Calculated properties

Calculations on Lu4Ir7Ge6 in Im-3m with DFT-r2SCAN yield an ε2^inter(3 eV) of 19 and an ε2^inter(5 eV) of 11.

Calculations on Li2BiPaO6 in R-3 with DFT-r2SCAN yield an E_f of -2.35 eV per atom.